Formula & Symmetry & Functional & α$_{V}$/3 (300 K, r2SCAN+U) [×10⁻⁶ K⁻¹] & Average linear CTE (300–1000 K, r2SCAN+U) [×10⁻⁶ K⁻¹] & Mean Grüneisen coefficient at 300 K using Hubbard-corrected r2SCAN & r2SCAN+U thermal pressure coefficient at 300 K [MPa/K] & r2SCAN+U a-axis linear CTE at 300 K [×10⁻⁶ K⁻¹] & b-axis thermal expansion coefficient at 300 K (r2SCAN+U) [×10⁻⁶ K⁻¹] \\
\hline
Mg2Pd3Ti2O12 & P-1 & r2SCAN+U, quasi-harmonic to first order & 7.9 & 9.7 & 0.85 & 2.29 & 4.8 & 4.4 \\